{"compound": "Ta2Pd", "space_group": "P4/nmm", "method": "r²SCAN", "volume [Å³ per atom]": 16.9}
{"compound": "BaSnP2", "space_group": "C2/c", "method": "r2SCAN+rVV10", "electrons per atom (filled shells, Ba 5p)": 6.0, "band centre from the valence band top (filled shells, Ba 5p) [eV]": -13.12, "electrons per atom (filled shells, Sn 5s)": 1.2, "band centre from the valence band top (filled shells, Sn 5s) [eV]": -8.11, "electrons per atom (filled shells, Sn 5p)": 2.3, "electrons per atom (filled shells, P 3p)": 4.2}
{"compound": "Ti8ReFe7", "space_group": "Pm-3m", "system": "double counting: fixed, bands: r2scan, kelvin: 600", "method": "r2SCAN+DMFT at 600 K with a fixed double counting", "magnetic ions' share of the states at the poorer edge of the gap by DMFT, taken as 0 if there is no gap or a wide band sets it [%]": 0.00}
{"compound": "Mn2Pd5Si", "space_group": "Pbam", "method": "r²SCAN", "plasma frequency [eV]": 2.94, "rms Fermi velocity [×10⁵ m/s]": 4.69, "resistivity times mean free path [×10⁻¹⁶ Ω m²]": 29.1, "lowest plasma frequency [eV]": 2.72, "highest plasma frequency [eV]": 3.08, "resistivity times mean free path along best axis [×10⁻¹⁶ Ω m²]": 25.5}
{"compound": "HfTaMnFe", "space_group": "F-43m", "method": "r²SCAN", "colour CIELAB (L*)": 79, "colour CIELAB (a*)": -2, "colour CIELAB (b*)": -1, "colour CIELAB (C*)": 2}
{"compound": "C18H14F6N2", "space_group": "P2_1/c", "method": "r2SCAN+rVV10", "energy above hull [meV/atom]": 297, "cohesive energy [eV/atom]": 5.02, "density [g/cm³]": 1.59}
{"compound": "MgTaCoIr", "space_group": "F-43m", "method": "r²SCAN", "log moment slope with log volume": 1.16, "hydrostatic bulk modulus [GPa]": 197}
{"compound": "Pd2In", "space_group": "C2/m", "method": "r²SCAN", "colour CIELAB (L*)": 81, "colour CIELAB (a*)": 0.00, "colour CIELAB (b*)": 7, "colour CIELAB (C*)": 7}
{"compound": "Ba3MgPtO6", "space_group": "R-3c", "system": "hole carriers", "method": "HSE06 + spin-orbit coupling", "remark": "The holes are so heavy that they may hop rather than move in bands, which the calculation assumes", "highest power factor over relaxation time (300 K) [×10¹⁰ W/(m K² s)]": 6.9, "highest power factor over relaxation time (600 K) [×10¹⁰ W/(m K² s)]": 6.1, "highest power factor over relaxation time (900 K) [×10¹⁰ W/(m K² s)]": 5.6}
{"compound": "cubic CaSiO3 perovskite", "space_group": "Pm-3m", "method": "r²SCAN", "elastic constant (C11) [GPa]": 391, "elastic constant (C12) [GPa]": 170, "elastic constant (C44) [GPa]": 229}
{"compound": "interface between largely disordered Pt3Zr and a-HfSiO4, interfacial oxygen 7 nm⁻²", "method": "r²SCAN", "remark": "a learned potential made the glass", "work function of the parted electrode [eV]": 5.110}
{"compound": "palladium disulfide", "space_group": "P2_1/c", "method": "r2SCAN+rVV10", "field gradient Vzz (S) [×10²¹ V/m²]": 18.5, "field gradient's asymmetry (S)": 0.57, "quadrupole coupling size (S) [MHz]": 31.0, "highest NQR line (S) [MHz]": 16.3}
{"compound": "ZrTaSi", "space_group": "Pnma", "method": "r²SCAN", "calculated band gap with spin-orbit coupling [eV]": 0.00}
{"compound": "Ca2RhCu3Ga4", "space_group": "P-4m2", "method": "r²SCAN", "elastic constant (C11) [GPa]": 123, "elastic constant (C12) [GPa]": 57.0, "elastic constant (C13) [GPa]": 72.7, "elastic constant (C33) [GPa]": 141, "elastic constant (C44) [GPa]": 49.6, "elastic constant (C66) [GPa]": 41.8}
{"compound": "Sc2VON2", "space_group": "P-3m1", "method": "the RPA on formation and cohesion (on r2SCAN's orbitals)", "formation energy by the RPA [eV per atom]": -2.17}
{"compound": "Zn2MoSiN4", "space_group": "P1", "method": "r²SCAN", "largest atomic moment [μB]": 0.28, "magnetisation [T]": 0.00, "lead of parallel spins over the best other order [meV per magnetic atom]": -291}